Simulation summary

| Crystal | Space group | Functional | Remark | Result |
|---|---|---|---|---|
| PbSnP4N8 | R3m | r2SCAN+rVV10 | - | total spin moment 0.00 μB/formula unit |
| hexagonal Y₆FeSb₂ | P6̄2m | DFT (PBE) | - | total magnetic moment per formula unit 0.55 μB |
| orthorhombic Y₃MnFe₂C₆ | Amm2 | DFT (r2SCAN) | - | net magnetic moment 6.13 μB/formula unit |
| CrCoPt2 | P4/mmm | DFT (PBE) | - | total magnetic moment per formula unit 0.00 μB |
| C38-type manganese aluminum germanide | - | revTPSS | - | net moment 2.01 μB/formula unit |
| LaOs2P2 | I4/mmm | DFT (PBE) | - | magnetic moment 0.00 μB per formula unit |
| hexagonal Gd₃Ni₇B₂ | P6₃/mmc | PBE+U | - | magnetic moment 21.42 μB per formula unit |
| hexagonal iron monosilicide | P6₃/mmc | RPBE | another spin order may be lower | magnetic moment 1.63 μB/formula unit |
| orthorhombic La₄AcNi₂Pd₂In | Pmmm | DFT (r2SCAN) | the magnetic order is undecided | total magnetic moment 0.29 μB per formula unit |
| tetragonal TaNbCo₄Al₂ | P4/mmm | DFT (PBEsol) | another spin order may be lower | magnetic moment per formula unit 3.95 μB |
| orthorhombic NaAu₂In₃ | Cmcm | DFT (r2SCAN) | - | magnetic moment per formula unit 0.00 μB |
| triclinic Ba₅Sr₁₂ZnFe₁₂N₂₄ | P1 | DFT (r2SCAN) | - | total spin moment 0.00 μB per formula unit |
| rhombohedral GeSbTe₃ | R3̄ | r2SCAN+D4 | - | magnetic moment per formula unit 0.00 μB |
| orthorhombic Cu₃Mo₂O₉ | Pnma | r2SCAN+U | - | net magnetic moment 0.00 μB/formula unit |
| Cr3C2 | Pnma | DFT (r2SCAN) | - | total magnetic moment per formula unit 0.00 μ_B |
| tetragonal CoPtAl₂ | P4/mmm | SCAN | - | total magnetic moment 0.93 μB/formula unit |
| trigonal ZrNb₂ReS₈ | P3m1 | PBEsol+SOC | - | total magnetic moment 0.01 μB per formula unit |
| Be12V | I4/mmm | DFT-LDA | - | total spin moment 0.20 μB/formula unit |
| Ca23Ge4VO32 | Cmmm | hybrid DFT (HSE06) | the magnetic order is undecided | magnetic moment per formula unit 3.0 μB |
| cubic zinc chromite | Fd3̄m | DFT (r2SCAN) | - | magnetic moment 0.00 μB per formula unit |
| tetragonal UAsSe | P4/nmm | AM05 | - | total magnetic moment per formula unit 2.20 μ_B |
| Cu2RhCo4Ni | P4/mmm | r2SCAN+SOC | another spin order may be lower | net moment 9.17 μB/formula unit |
| tetragonal Be₂H₂Se | I4̄2d | DFT (r2SCAN) | - | total spin moment per formula unit 0.00 μB |
| hexagonal Sc₃TiMnP₅ | P6₃/mmc | r2SCAN+rVV10 | the magnetic order is undecided | magnetic moment 0.00 μB per formula unit |
| trigonal zinc(II) bromide | P3₁21 | r2SCAN+rVV10 | - | total magnetic moment per formula unit 0.00 μ_B |
| HfVN2 | P4/mmm | DFT (PBEsol) | not the ground state | total magnetic moment per formula unit 1.27 μB |
| tetragonal VSeCl | I4̄m2 | DFT (r2SCAN) | - | magnetic moment 2.00 μB/formula unit |
| orthorhombic NaTa₃N₅ | Cmcm | DFT (r2SCAN) | - | magnetic moment 0.00 μB/formula unit |
| monoclinic Ba₁₁Fe₆O₈(AsO₄)₈ | C2 | DFT (r2SCAN) | - | total magnetic moment per formula unit 0.00 μ_B |
| monoclinic CuMnRuO₆ | C2/c | r2SCAN+U | - | magnetic moment per formula unit 0.00 μB |
| orthorhombic Co₄NiPt₃ | Immm | DFT (r2SCAN) | - | total spin moment 9.71 μB/formula unit |
| tetragonal FeRh₅Pt₄ | P4/mmm | DFT (PBEsol) | not the ground state | magnetic moment per formula unit 2.18 μB |